Laboratory data

## CeGa2 (AlB2 type, P6/mmm, Z = 1)
Experimental results
unit cell volume: 69.02 Å³